Q: What does r2SCAN give for K3HgF7 in Cm?
A: The total magnetic moment per formula unit is 2.00 μB.

Q: What does r2SCAN give for BiPdF6 in Fm-3m?
A: The magnetic moment is 1.00 μB per formula unit.

Q: What does r2SCAN+rVV10 give for ZnCO3·5H2O in P21/c?
A: The total magnetic moment is 0.00 μB per formula unit.

Task: estimate the PBE result for CsCl-type CoFe.
Answer: total magnetic moment per formula unit 4.54 μB

Q: What does r2SCAN+rVV10 give for In4P2Te3 in Imm2?
A: The magnetic moment per formula unit is 0.00 μB.

Task: estimate the HSE06 result for CuGaTeS in Cc.
Answer: M_tot per f.u. 0.00 μB

Q: What does r2SCAN+rVV10 give for ScSbTe in Pnma?
A: The magnetic moment per formula unit is 0.00 μB.

Q: What does r2SCAN give for Ta6Nb5Rh in Immm?
A: The magnetic moment is 0.00 μB per formula unit.

Task: estimate the r2SCAN result for Co3Si in P63/mmc.
Answer: net moment per formula unit 3.95 μB

Task: estimate the r2SCAN result for K3U2HfS6 in C2/m.
Answer: net moment per formula unit 0.00 μB

Q: What does BLYP+U give for PuCl3 in P63/m?
A: The net moment is 5.0 μB/formula unit.

Q: What does PBE give for ZrVSe4 in P4/mmm (remark: another spin order may be lower)?
A: The magnetic moment is 1.96 μB/formula unit.